Formula & Symmetry & Theory & Result \\
\hline
stannic selenide & I-42d & DFT (r2SCAN) & powder SHG coefficient 60.9 pm/V; d_max for E(2ω) ∥ E(ω) 83.1 pm/V; Miller coefficient 0.286 pm/V \\
Bi2W2O9 & Pbcn & DFT (r2SCAN) & powder SHG coefficient 0.00 pm/V; d_max for E(2ω) ∥ E(ω) 0.00 pm/V \\
Ag2BeGeS4 & I-4 & DFT (r2SCAN) & powder SHG coefficient 23.9 pm/V; d_max for E(2ω) ∥ E(ω) 32.7 pm/V; Miller coefficient 0.147 pm/V \\
Bi(CO3)F & P-62m & DFT (r2SCAN) & powder SHG coefficient 1.38 pm/V; d_max for E(2ω) ∥ E(ω) 2.00 pm/V; Miller coefficient 0.043 pm/V \\
ZnN2H4Te & P2_1 & DFT (r2SCAN) & powder SHG coefficient 4.73 pm/V; d_max for E(2ω) ∥ E(ω) 7.09 pm/V; Miller coefficient 0.105 pm/V \\
LiC5H3O2N4·2H2O & P1 & DFT (r2SCAN) & powder SHG coefficient 1.34 pm/V; d_max for E(2ω) ∥ E(ω) 2.30 pm/V; Miller coefficient 0.250 pm/V \\
Rb2Al2Si3O10 & Fdd2 & DFT (r2SCAN) & powder SHG coefficient 0.07 pm/V; d_max for E(2ω) ∥ E(ω) 0.12 pm/V; Miller coefficient 0.029 pm/V \\
zirconium pentatelluride & Cm & DFT (r2SCAN) & powder SHG coefficient 438 pm/V; d_max for E(2ω) ∥ E(ω) 1009 pm/V; Miller coefficient 0.050 pm/V \\
LiP5 & Pna2_1 & DFT (r2SCAN) & powder SHG coefficient 5.24 pm/V; d_max for E(2ω) ∥ E(ω) 11.8 pm/V; Miller coefficient 0.009 pm/V \\
Sr2ZnSi2O7 & P-421m & DFT (r2SCAN) & powder SHG coefficient 0.13 pm/V; d_max for E(2ω) ∥ E(ω) 0.18 pm/V; Miller coefficient 0.021 pm/V \\
AgMg2AlTe4 & I-42m & DFT (r2SCAN) & powder SHG coefficient 16.1 pm/V; d_max for E(2ω) ∥ E(ω) 22.0 pm/V; Miller coefficient 0.124 pm/V \\
tetragonal BaTiO3 & P4mm & DFT (r2SCAN) & powder SHG coefficient 12.6 pm/V; d_max for E(2ω) ∥ E(ω) 15.1 pm/V; Miller coefficient 0.143 pm/V \\
TeOF2 & P21 & DFT (r2SCAN) & powder SHG coefficient 1.21 pm/V; d_max for E(2ω) ∥ E(ω) 2.07 pm/V; Miller coefficient 0.131 pm/V \\
MgCdSe2 & Pmc2_1 & DFT (r2SCAN) & powder SHG coefficient 6.29 pm/V; d_max for E(2ω) ∥ E(ω) 11.8 pm/V; Miller coefficient 0.090 pm/V \\
GaSe2 & P1 & DFT (r2SCAN) & powder SHG coefficient 146 pm/V; d_max for E(2ω) ∥ E(ω) 328 pm/V; Miller coefficient 0.336 pm/V \\
W2MoSe2S4 & P-6m2 & DFT (r2SCAN) & powder SHG coefficient 14.1 pm/V; d_max for E(2ω) ∥ E(ω) 20.4 pm/V; Miller coefficient 0.014 pm/V \\
MgAl6O10 & Cm & DFT (r2SCAN) & powder SHG coefficient 0.04 pm/V; d_max for E(2ω) ∥ E(ω) 0.08 pm/V; Miller coefficient 0.005 pm/V \\
Ag2Mo3Te3O16 & C2 & DFT (r2SCAN) & powder SHG coefficient 5.06 pm/V; d_max for E(2ω) ∥ E(ω) 8.62 pm/V; Miller coefficient 0.092 pm/V \\
Cd2ZnTe3 & Cc & DFT (r2SCAN) & powder SHG coefficient 54.1 pm/V; d_max for E(2ω) ∥ E(ω) 74.4 pm/V; Miller coefficient 0.184 pm/V \\
Na4Ga3Ge3O12Cl sodalite & - & DFT (r2SCAN) & powder SHG coefficient 0.99 pm/V; d_max for E(2ω) ∥ E(ω) 1.36 pm/V; index of refraction (n) 1.582; Miller coefficient 0.293 pm/V \\
Cu2Al2Te3Se & C2 & DFT (r2SCAN) & powder SHG coefficient 21.0 pm/V; d_max for E(2ω) ∥ E(ω) 33.5 pm/V; Miller coefficient 0.055 pm/V \\
K3B6O10Br & R3m & DFT (r2SCAN) & powder SHG coefficient 0.79 pm/V; d_max for E(2ω) ∥ E(ω) 1.11 pm/V; Miller coefficient 0.239 pm/V \\
Bi6HfO8(PO4)2 & C2 & DFT (r2SCAN) & powder SHG coefficient 1.01 pm/V; d_max for E(2ω) ∥ E(ω) 1.59 pm/V; Miller coefficient 0.021 pm/V \\
BeCdGe2P4 & I-4 & DFT (r2SCAN) & powder SHG coefficient 60.1 pm/V; d_max for E(2ω) ∥ E(ω) 82.1 pm/V; Miller coefficient 0.073 pm/V \\
Cs3VO(CO3)(O2)2 & Cm & DFT (r2SCAN) & powder SHG coefficient 2.16 pm/V; d_max for E(2ω) ∥ E(ω) 4.80 pm/V; Miller coefficient 0.475 pm/V \\
Cu2GaAlTe4 & I-4 & DFT (r2SCAN) & powder SHG coefficient 88.2 pm/V; d_max for E(2ω) ∥ E(ω) 121 pm/V; Miller coefficient 0.121 pm/V \\
Cu2InAlSe3S & P1 & DFT (r2SCAN) & powder SHG coefficient 25.9 pm/V; d_max for E(2ω) ∥ E(ω) 46.2 pm/V; Miller coefficient 0.074 pm/V \\
BaCaMgAs2 & Cmc21 & DFT (r2SCAN) & powder SHG coefficient 15.6 pm/V; d_max for E(2ω) ∥ E(ω) 32.7 pm/V; Miller coefficient 0.044 pm/V \\
Na6ZnS4 & P6_3mc & DFT (r2SCAN) & powder SHG coefficient 2.10 pm/V; d_max for E(2ω) ∥ E(ω) 5.05 pm/V; Miller coefficient 0.118 pm/V \\
silver metaborate & I-42d & DFT (r2SCAN) & powder SHG coefficient 0.89 pm/V; d_max for E(2ω) ∥ E(ω) 1.21 pm/V; Miller coefficient 0.025 pm/V \\